Calculated properties

crystal, symmetry, method, result
Dy5Ni2Cd4, Pbam, DFT (PBE), unit cell volume (Z = 2) 509.5 Å³
MnPdNiGa, #119, r2SCAN meta-GGA, unit cell volume 106.6 Å³; number of formula units Z 2; volume per atom 13.33 Å³
ScHfAl, P4/nmm, r2SCAN meta-GGA, unit cell volume 132.1 Å³; number of atoms in the cell 6; volume per atom 22.02 Å³
ScPbO2Cl, #107, SevenNet-l3i5 (machine-learned potential), unit cell volume (Z = 2) 183.9 Å³